Simulation summary

## Ga4Ti3 in Immm, No. 71
PBEsol results
volume of the unit cell (14 atoms): 216.0 Å³

## Cd5ZnS2Te4 in P3m1, No. 156
PBEsol results
unit-cell volume (Z = 1): 358.4 Å³

## Au2HfSr in P4/mmm, No. 123
OFR2 results
unit cell volume: 89.90 Å³
number of atoms in the cell: 4
volume per atom: 22.47 Å³

## Cu4CaBaO6 in P21/m, No. 11
r2SCAN results
conventional cell volume: 337.6 Å³
number of formula units Z: 2
volume per atom: 14.07 Å³

## Cu3Ti in P63/mmc, No. 194
EAM (force field) results
unit-cell volume: 106.4 Å³
number of formula units Z: 2

## CrAl2FeO6 in R3, No. 146
r2SCAN results
unit-cell volume (hexagonal axes): 275.1 Å³
number of atoms in the cell: 30

## HgCd3S4 in Pm, No. 6
Stillinger-Weber (force field) results
cell volume: 597.8 Å³
number of formula units Z: 3

## Al2Co3Si in P4/mmm, No. 123
PBEsol results
cell volume: 65.88 Å³
number of atoms in the cell: 6
volume per atom: 10.98 Å³

## CaLiSb in F-43m, No. 216
r2SCAN results
cell volume V: 358.4 Å³
number of formula units Z: 4

## Y2CI2 in P-3m1
r2SCAN+D4 results
cell volume V: 136.6 Å³
number of atoms in the cell: 5

## Ba8Al10O5(BO3)12 in P-1
r2SCAN results
volume of the conventional unit cell (Z = 1): 929.4 Å³

## V13Ga3 in Fm-3
PBE results
volume of the conventional unit cell: 873.0 Å³
number of formula units Z: 4

## face-centered cubic ruthenium
PBEsol results
unit cell volume: 53.49 Å³
number of atoms in the cell: 4

## CeCa2Br6 in C2/m, No. 12
r2SCAN+rVV10 results
unit cell volume (Z = 2): 596.9 Å³

## Mo2S3Se in P21/m, No. 11
PBE+D3(BJ) results
unit-cell volume: 214.9 Å³
number of formula units Z: 2

## Pt2CuAg2O6 in C2/m, No. 12
r2SCAN+U results
unit cell volume (Z = 2): 308.0 Å³